First-principles data

Calculations on La2ScSn (space group P4/mmm) with r2SCAN yield a convex hull distance ΔE_hull of 113 meV per atom, an atomisation energy per atom of 4.26 eV per atom, a D(E_F) of 1.22 per eV per atom, a Sommerfeld constant without mass enhancement of 11.56 mJ/(mol K²), a density of 6.28 g/cc and a formation energy with SOC of -0.471 eV per atom.
Calculations on CrInTe2 (space group R-3m) with r2SCAN+rVV10 yield a convex hull distance ΔE_hull of 52 meV per atom, an atomisation energy per atom of 3.22 eV per atom, a D(E_F) of 0.61 per eV per atom, a Sommerfeld constant without mass enhancement of 5.80 mJ/(mol K²), a density of 6.56 g/cc and a formation energy with SOC of -0.359 eV per atom.
Calculations on Fe10O27Sr10 (space group Pmm2) with r2SCAN+U yield a convex hull distance ΔE_hull of 34 meV per atom, a D(E_F) of 0.09 per eV per atom, a Sommerfeld constant without mass enhancement of 9.9 mJ/(mol K²) and a density of 5.36 g/cc.
With r2SCAN, we obtain for AlCu2InPt2Zr2 (space group P-4m2) a convex hull distance ΔE_hull of 39 meV per atom, an atomisation energy per atom of 5.30 eV per atom, a D(E_F) of 0.36 per eV per atom, a Sommerfeld constant without mass enhancement of 6.80 mJ/(mol K²), a density of 10.54 g/cc and a formation energy with SOC of -0.731 eV per atom.
With r2SCAN, we obtain for Cu11Ga9 (space group P2/m) a convex hull distance ΔE_hull of 4 meV per atom, an atomisation energy per atom of 3.53 eV per atom, a D(E_F) of 0.21 per eV per atom, a Sommerfeld constant without mass enhancement of 9.8 mJ/(mol K²) and a density of 8.05 g/cc.
With r2SCAN, we obtain for Co2Hf2InIr2Zn (space group P-4m2) a convex hull distance ΔE_hull of 38 meV per atom, an atomisation energy per atom of 5.58 eV per atom, a D(E_F) of 0.26 per eV per atom, a Sommerfeld constant without mass enhancement of 4.88 mJ/(mol K²), a density of 13.92 g/cc and a formation energy with SOC of -0.546 eV per atom.
With r2SCAN, we obtain for C2Sn3Y7 (space group I4/mmm) a convex hull distance ΔE_hull of 0.0 meV per atom, an atomisation energy per atom of 5.30 eV per atom, a D(E_F) of 0.37 per eV per atom, a Sommerfeld constant without mass enhancement of 10.4 mJ/(mol K²), a density of 5.55 g/cc and a formation energy with SOC of -0.816 eV per atom.
With r2SCAN, we obtain for Sr2ScPt4Ge3 (space group P-4m2) a convex hull distance ΔE_hull of 74 meV per atom, an atomisation energy per atom of 5.14 eV per atom, a D(E_F) of 0.43 per eV per atom, a Sommerfeld constant without mass enhancement of 10.0 mJ/(mol K²), a density of 10.01 g/cc and a formation energy with SOC of -0.925 eV per atom.
Calculations on Ba5Cr5O14 (space group P-3m1) with r2SCAN yield a convex hull distance ΔE_hull of 0.0 meV per atom, an atomisation energy per atom of 5.52 eV per atom, a D(E_F) of 0.42 per eV per atom, a Sommerfeld constant without mass enhancement of 23.8 mJ/(mol K²) and a density of 5.71 g/cc.
Calculations on Cu5In2Mn (space group P4/mmm) with r2SCAN yield a convex hull distance ΔE_hull of 54 meV per atom, an atomisation energy per atom of 3.45 eV per atom, a D(E_F) of 0.25 per eV per atom, a Sommerfeld constant without mass enhancement of 4.64 mJ/(mol K²) and a density of 8.75 g/cc.
With r2SCAN, we obtain for Al4Co3 (space group R-3m) a convex hull distance ΔE_hull of 99 meV per atom, an atomisation energy per atom of 4.47 eV per atom, a D(E_F) of 0.66 per eV per atom, a Sommerfeld constant without mass enhancement of 10.99 mJ/(mol K²) and a density of 5.32 g/cc.
With r2SCAN, we obtain for As2CeMgPd2 (space group P-3m1) a convex hull distance ΔE_hull of 0.0 meV per atom, an atomisation energy per atom of 4.26 eV per atom, a D(E_F) of 0.52 per eV per atom, a Sommerfeld constant without mass enhancement of 7.32 mJ/(mol K²) and a density of 7.74 g/cc.